{"formula": "Sb7O5F11", "sg": "#5", "xc": "r2SCAN", "remark": "doubtful", "hole conductivity effective mass (directional harmonic mean) [m_e]": 3.495}
{"formula": "ordered GaP0.8Sb0.2", "sg": "#44", "xc": "r²SCAN+D4", "hole conductivity effective mass (directional harmonic mean) [m_e]": 0.277}
{"formula": "Ba2H3Cl", "sg": "#164", "xc": "LAK", "remark": "doubtful", "hole conductivity effective mass (directional harmonic mean) [m_e]": 0.484}
{"formula": "montroydite (HgO)", "sg": "#62", "case": "-0.8% biaxial strain parallel to (010)", "xc": "LMBJ", "remark": "doubtful", "hole conductivity effective mass (directional harmonic mean) [m_e]": 1.526}
{"formula": "ordered Cs1.5Na0.5AuAs", "sg": "#6", "xc": "r2SCAN", "remark": "doubtful", "hole conductivity effective mass (directional harmonic mean) [m_e]": 2.821}
{"formula": "ordered Cd0.25Zn0.75Se0.25Te0.75", "sg": "#160", "xc": "r2SCAN", "hole conductivity effective mass (directional harmonic mean) [m_e]": 0.241, "highest Γ-point phonon frequency of the simulation cell [cm^-1]": 181.2}
{"formula": "Cs3Nb2BiO9", "sg": "#164", "xc": "vdW-DF3-opt1", "remark": "doubtful: the gap is so narrow that the bands may be inverted", "hole conductivity effective mass (directional harmonic mean) [m_e]": 1.422}
{"formula": "Bi2GeSb2Te7", "sg": "#164", "xc": "rVV10", "remark": "doubtful: the gap is so narrow that the bands may be inverted", "hole conductivity effective mass (directional harmonic mean) [m_e]": 0.078}